1. InPO2S2 [P1]: PBEsol lowest optical phonon at the zone centre (negative if imaginary) 84.73 cm⁻¹
2. HfNbS₂Te₂ [P3m1]: rVV10 lowest optical phonon at the zone centre (negative if imaginary) 16.13 cm⁻¹
3. Co-Au-In compound Co₂AuIn [P4/mmm]: PBEsol lowest optical phonon at the zone centre (negative if imaginary) 71.48 cm⁻¹
4. CsSnH₂Br [Cm]: PBEsol+D3 lowest optical phonon at the zone centre (negative if imaginary) 49.01 cm⁻¹
5. Mg₃Y₃AuSi₂ (magnesium yttrium gold silicide) [P6̄2m]: PBEsol lowest optical phonon at the zone centre (negative if imaginary) 98.96 cm⁻¹
6. cubic Cs2NaAlF6 [Fm-3m], -2% biaxial strain in the (001) plane: PET-OMat-S (machine-learned potential) lowest optical phonon at the zone centre (negative if imaginary) 77.18 cm⁻¹
7. Ni-Sn compound NiSn [P6₃/mmc]: MACE-MPA-0 (machine-learned potential) lowest optical phonon at the zone centre (negative if imaginary) 132.3 cm⁻¹
8. Ti₃Ni₃GeSi₂ [P6̄2m]: PBEsol lowest optical phonon at the zone centre (negative if imaginary) 126.3 cm⁻¹
9. Ta-Au compound TaAu₂ [P6₃/mmc]: PET-OMat-S (machine-learned potential) lowest optical phonon at the zone centre (negative if imaginary) -25.74 cm⁻¹
10. Si₃Ge₃N₈ [R3̄m], at the lattice parameters of Zr₃Si₃N₈: MACE-MPA-0 (machine-learned potential) lowest optical phonon at the zone centre (negative if imaginary) 153.7 cm⁻¹
11. KScTe₂ (potassium scandium telluride) [P6₃/mmc]: PBEsol lowest optical phonon at the zone centre (negative if imaginary) 32.49 cm⁻¹
12. Hf-Nb-Mo compound HfNb₂Mo₃ [Cmmm]: HSE06 lowest optical phonon at the zone centre (negative if imaginary) 109.5 cm⁻¹